DFT results

| compound | space group | system | functional | result |
|---|---|---|---|---|
| NbTaTiC₃ | P3m1, no. 156 | - | PET-MAD-S 1.6 (machine-learned potential) | elastic constant C44 199.9 GPa |
| ZrSiC₂ | R3m, no. 160 | +2.25% uniaxial strain along [0001] | GGA-PBEsol | elastic constant C44 -22.07 GPa; energy relative to the unstrained cell 6.329 meV/atom; uniaxial stress, positive in tension 6.941 GPa |